{"compound": "monoclinic double perovskite MoCaSr₂O₆", "method": "r²SCAN", "K/G": 2.00, "vl [km/s]": 6.55, "shear-wave speed cs [km/s]": 3.59, "average elastic wave velocity vm [km/s]": 4.00, "Debye temp. [K]": 497, "κL,min [W/m·K]": 1.3}
{"compound": "Zr₃PbO₄F₆", "space_group": "Fm3̄m", "method": "r²SCAN", "main component Vzz of the EFG tensor at Pb [×10²¹ V/m²]": 0.00, "main component Vzz of the EFG tensor at Zr [×10²¹ V/m²]": 4.61, "η of the EFG at Zr": 0.00, "Zr NQCC (absolute value) [MHz]": 19.6, "highest Zr NQR frequency [MHz]": 5.89, "main component Vzz of the EFG tensor at O [×10²¹ V/m²]": 1.09}
{"compound": "(101̄) HP2-silicon disulfide surface", "space_group": "P2₁/c", "system": "outermost layer Si, subsurface 4 S", "method": "r²SCAN", "position of filled surface states above the valence band edge [eV]": 1.13, "half the trace of the surface stress tensor (tensile positive) [N/m]": 0.0}
{"compound": "Ir₅W₄Nb", "space_group": "P4/mmm", "method": "r²SCAN", "Nb 4d partial density of states at the Fermi level per eV per Nb atom": 0.67, "W 5d partial density of states at the Fermi level per eV per W atom": 0.52, "Ir 5d partial density of states at the Fermi level per eV per Ir atom": 0.31}
{"compound": "Sc13Mg2", "space_group": "P-1", "method": "r²SCAN", "resistivity–mean free path product along the worst axis [×10⁻¹⁶ Ω m²]": 39.3, "degree of transport spin polarisation [%]": 17}
{"compound": "film of ZrIr₃(110) (Pm3̄m) on lanthanum scandate (100) (Pnma)", "method": "r2SCAN+rVV10 with HSE06 band edges", "remark": "this method failed a lab check: a barrier's change between two metals on one substrate", "barrier height ΦBn [eV]": 2.37, "barrier height ΦBp [eV]": 3.47}
{"compound": "Th₃NaRb₃S₈", "space_group": "R3̄m", "method": "r2SCAN+rVV10", "valence-band hole effective mass within the ab plane [m0]": 4.1, "hole mass parallel to the c-axis [m0]": 12}
{"compound": "Tm4Ni13C4", "space_group": "Cmmm", "method": "r²SCAN", "remark": "metallic, and in good metals electrons carry most of the heat", "K/G": 2.40, "vl [km/s]": 5.40, "shear-wave speed cs [km/s]": 2.79, "average elastic wave velocity vm [km/s]": 3.13, "Debye temp. [K]": 402, "κL,min [W/m·K]": 1.1}